Computed values

Calculations on Ba2OTe (space group P4/nmm, No. 129) with PBEsol yield a unit cell volume (Z = 2) of 247.6 Å³ and a volume per atom of 30.95 Å³.